Calculated properties

crystal  symmetry  case  theory  result
B2 RuAl  Pm-3m  +1% biaxial strain in the (110) plane  vdW-DF-cx  density of states within about 0.2 eV of the Fermi level 0.819 states/eV per atom; mean Fermi velocity 5.423 10⁵ m/s; energy relative to the unstrained cell 3.481 meV/atom; mean in-plane stress, positive in tension 4.013 GPa
trigonal F6GeHg3Te2  P-3m1  -  r2SCAN+rVV10  electrons per atom (filled shells, Hg 5d) 9.9; band centre from the valence band top (filled shells, Hg 5d) -5.47 eV; electrons per atom (filled shells, Ge 4s) 0.5; band centre from the valence band top (filled shells, Ge 4s) -7.41 eV; electrons per atom (filled shells, Ge 4p) 0.7; band centre from the valence band top (filled shells, Ge 4p) -4.36 eV
cubic NZn3Zr3 (100) surface  Fd-3m  4 Zr termination above Zr  r²SCAN  work function 3.49 eV
orthorhombic Au2InSnSr  Imm2  -  OFR2  energy of formation -0.50 eV/atom